{"compound": "Sr₂GeTcO₆", "space_group": "P4/mmm, #123", "method": "DFT-r2SCAN", "net moment per formula unit [μB]": 0.00}
{"compound": "ZnPt₇Ca₂P₃", "space_group": "I-4m2, #119", "method": "DFT-r2SCAN", "net moment [μB/formula unit]": 0.00}
{"compound": "CsEuC₂O₆", "space_group": "C2/c, #15", "method": "DFT-r2SCAN", "total magnetic moment [μB/formula unit]": 6.0}
{"compound": "RbKBaSiTe4", "space_group": "I222", "method": "r2SCAN+rVV10", "magnetic moment per formula unit [μB]": 0.00}
{"compound": "K3BeF5", "space_group": "Fm-3m", "method": "r2SCAN+rVV10", "magnetic moment [μB/formula unit]": 0.00}
{"compound": "CuCo", "space_group": "P-6m2, #187", "method": "r2SCAN+rVV10", "net magnetic moment [μB/formula unit]": 1.78}
{"compound": "Ta₂Hf₃Si₃", "space_group": "P6₃/mcm, #193", "method": "DFT-PBE", "total moment μ_tot [μB per formula unit]": 0.00}
{"compound": "LuAuO2", "space_group": "R-3m", "method": "DFT-r2SCAN", "magnetic moment [μB/formula unit]": 0.00}